LaRbTeSe in R3m was studied in HSE, where its computed E_gap equals 2.40 eV. Within GGA-PBEsol, ordered AlAs0.375Sb0.625 in R3m (at 8 GPa) is found to have a computed E_gap of 0.24 eV. LiLaSTe in R-3m (-0.75% biaxial strain in the (10-10) plane) was studied in HSE, where its computed E_gap equals 2.87 eV. In the lab, V4O7 (P-1) shows a band gap of 0.15 eV. Within HSE, Magnéli phase tetravanadium heptoxide is found to have a computed E_gap of 1.95 eV. InNb4Te4Se4 in R3m was studied in r²SCAN+rVV10, where its computed E_gap equals 0.44 eV. Zr3O in R-3c (+0.75% uniaxial strain along [11-20]) was studied in r²SCAN+SOC, where its computed E_gap equals 0.00 eV. Within evGW@r²SCAN, AlGa3S4Cl4 in Cm is found to have a computed E_gap of 6.25 eV. AlB7N8 in P3m1 (+0.5% biaxial strain in the (0001) plane) was studied in RS-DDH, where its computed E_gap equals 5.10 eV. Within r²SCAN, ZnMg2Y3 in P4/mmm is found to have a computed E_gap of 0.00 eV. Within HSE, Ir3ZrMg2 in Cmmm is found to have a computed E_gap of 0.00 eV. Within HSE, Os2NiSr3O9 in P-3m1 is found to have a computed E_gap of 2.40 eV. Within r²SCAN, BiSn2Mg4 in P21/m is found to have a computed E_gap of 0.00 eV. InScSe2 in R-3m was studied in HSE, where its computed E_gap equals 0.49 eV. In the lab, unstrained WS2 (P63/mmc) shows a band gap of 1.4 eV (indirect, bulk). Within HSE06+D3(BJ), tungstenite (tungsten disulfide) in P63/mmc (+3% uniaxial strain along [11-20]) is found to have a computed E_gap of 1.40 eV. Within DD-r²SCANH, Ga2GeTe in I-42d (at 4 GPa) is found to have a computed E_gap of 1.36 eV. Within r²SCAN, FrSbP2O8 in P-3 is found to have a computed E_gap of 4.07 eV.